First-principles data

We ran r2SCAN meta-GGA on the (310) face of bismuth silicon oxide (space group I23) (terminated by Bi (out of Bi$_{2}$O$_{3}$), with a half-occupied layer of O, 3 O, a half-occupied layer of O, O, BiO$_{3}$ (out of Bi$_{2}$O$_{3}$) and Bi$_{2}$O beneath) and found that its surface relaxation Δz of the outer Bi atoms (relative to the slab center, outward positive) is -0.07 angstrom. We ran r2SCAN meta-GGA on the (10$\bar{1}$0) face of Ba$_{2}$H$_{3}$Br (space group P$\bar{3}$m1) (terminated by a half-occupied layer of HBr, with BaH beneath) and found that its surface relaxation Δz of the outer H atoms (relative to the slab center, outward positive) is -0.45 angstrom and its surface relaxation Δz of the outer Br atoms (relative to the slab center, outward positive) is -0.21 angstrom. We ran r2SCAN meta-GGA on the (10$\bar{1}$) face of strontium metaniobate (space group C2/m) (O-terminated, with O and Nb beneath) and found that its surface relaxation Δz of the outer O atoms (relative to the slab center, outward positive) is -0.03 angstrom. We ran r2SCAN meta-GGA on the (111) face of In$_{3}$Th (space group Pm$\bar{3}$m) (In3Th-terminated, with In3Th beneath) and found that its surface relaxation Δz of the outer Th atoms (relative to the slab center, outward positive) is -0.18 angstrom and its surface relaxation Δz of the outer In atoms (relative to the slab center, outward positive) is 0.13 angstrom. When the (010) surface of Ta2VC2 (space group C2/m) (ending in Ta2VC2 over Ta2VC2) is calculated with r2SCAN meta-GGA, the surface relaxation Δz of the outer Ta atoms (relative to the slab center, outward positive) is -0.12 angstrom, the surface relaxation Δz of the outer C atoms (relative to the slab center, outward positive) is 0.10 angstrom and the surface relaxation Δz of the outer V atoms (relative to the slab center, outward positive) is -0.11 angstrom. We ran r2SCAN meta-GGA on the (101) face of terbium chromate(V) (space group I4$_{1}$/amd) (O-terminated, with CrO and O beneath) and found that its surface relaxation Δz of the outer O atoms (relative to the slab center, outward positive) is -0.06 angstrom. When the (131) face of Ca$_{5}$GeSe$_{6}$ (space group C2/m) (Ca$_{5}$GeSe$_{6}$-terminated, with Ca$_{5}$GeSe$_{6}$ beneath) is calculated with r2SCAN+rVV10, the surface relaxation Δz of the outer Se atoms (relative to the slab center, outward positive) is 0.02 angstrom, the surface relaxation Δz of the outer Ca atoms (relative to the slab center, outward positive) is -0.07 angstrom and the surface relaxation Δz of the outer Ge atoms (relative to the slab center, outward positive) is -0.20 angstrom. We ran r2SCAN meta-GGA on the (0001) face of Ga$_{2}$Mo$_{2}$C (space group P6$_{3}$/mmc) (Ga-terminated, with Mo beneath) and found that its surface relaxation Δz of the outer Ga atoms (relative to the slab center, outward positive) is 0.03 angstrom. When the (001) face of K$_{2}$NiZr$_{2}$F$_{12}$·6H$_{2}$O (space group P2$_{1}$/c) (H-terminated, with 2 F beneath) is calculated with r2SCAN+U, the surface relaxation Δz of the outer H atoms (relative to the slab center, outward positive) is -0.49 angstrom. We ran r2SCAN meta-GGA on the (110) face of NaIO$_{2}$F$_{2}$ (space group Cmcm) (terminated by a half-occupied layer of Na, with F beneath) and found that its surface relaxation Δz of the outer Na atoms (relative to the slab center, outward positive) is -0.84 angstrom. When the (0001) face of YbNaS$_{2}$ (space group R$\bar{3}$m) (terminated by a half-occupied layer of Na, with S beneath) is calculated with r2SCAN meta-GGA, the surface relaxation Δz of the outer Na atoms (relative to the slab center, outward positive) is -0.41 angstrom. When the (110) face of B20 manganese silicide (Si-terminated, with MnSi beneath) is calculated with r2SCAN meta-GGA, the surface relaxation Δz of the outer Si atoms (relative to the slab center, outward positive) is 0.07 angstrom. We ran r2SCAN meta-GGA on the (331) face of rock-salt palladium monohydride (terminated by a half-occupied layer of H, with Pd beneath) and found that its surface relaxation Δz of the outer H atoms (relative to the slab center, outward positive) is -0.27 angstrom. We ran r2SCAN meta-GGA on the (111) face of Cs$_{3}$NpO$_{4}$(OH)$_{2}$·3H$_{2}$O (space group C2/c) (terminated by H (out of OH), with O (out of OH), H (out of OH), CsH, H, O (out of OH) and OH beneath) and found that its surface relaxation Δz of the outer H atoms (relative to the slab center, outward positive) is -0.52 angstrom. When the (10-2) surface of Ca3NbO6 (space group P21/c) (ending in half a plane of Ca over O) is calculated with r2SCAN meta-GGA, the surface relaxation Δz of the outer Ca atoms (relative to the slab center, outward positive) is -0.36 angstrom. When the (111) face of Heusler GaMnIr$_{2}$ (terminated by a half-occupied layer of Ga, with Ir beneath) is calculated with r2SCAN meta-GGA, the surface relaxation Δz of the outer Ga atoms (relative to the slab center, outward positive) is -0.19 angstrom. When the (100) face of dimanganese arsenide (space group P4/nmm) (Mn$_{2}$As-terminated, with Mn$_{2}$As beneath) is calculated with r2SCAN meta-GGA, the surface relaxation Δz of the outer As atoms (relative to the slab center, outward positive) is 0.08 angstrom. We ran r2SCAN meta-GGA on the (0001) face of IrGd$_{6}$O$_{12}$ (space group R$\bar{3}$) (terminated by 3 O, with 3 O and 3 Gd beneath) and found that its surface relaxation Δz of the outer O atoms (relative to the slab center, outward positive) is -0.14 angstrom. When the (10$\bar{1}$1) face of C14 Laves phase Fe$_{2}$Ta (terminated by a half-occupied layer of Fe, with 2 Fe beneath) is calculated with r2SCAN meta-GGA, the surface relaxation Δz of the outer Fe atoms (relative to the slab center, outward positive) is -0.25 angstrom. We ran r2SCAN+rVV10 on the (010) surface of C6H5Br3Se (space group C2/c) (ending in 2 H over 2 H, 4 C, C2H2, C2H2 and 4 C) and found that its surface relaxation Δz of the outer H atoms (relative to the slab center, outward positive) is -0.02 angstrom. When the (10$\bar{1}$1) face of holmium diboride (space group P6/mmm) (B-terminated, with Ho beneath) is calculated with r2SCAN meta-GGA, the surface relaxation Δz of the outer B atoms (relative to the slab center, outward positive) is -0.30 angstrom. When the (021) face of RhLaCa$_{2}$ (space group Cmcm) (Ca-terminated, with Ca and Rh beneath) is calculated with r2SCAN meta-GGA, the surface relaxation Δz of the outer Ca atoms (relative to the slab center, outward positive) is 0.02 angstrom. When the (001) face of Cu$_{4}$Y$_{4}$K$_{2}$Se$_{9}$ (space group C2/m) (Cu-terminated, with Se beneath) is calculated with r2SCAN meta-GGA, the surface relaxation Δz of the outer Cu atoms (relative to the slab center, outward positive) is -0.74 angstrom. When the (10$\bar{1}$0) face of ZnCaGe (space group P6$_{3}$/mmc) (terminated by a half-occupied layer of Ca, with ZnGe beneath) is calculated with r2SCAN meta-GGA, the surface relaxation Δz of the outer Ca atoms (relative to the slab center, outward positive) is -0.07 angstrom.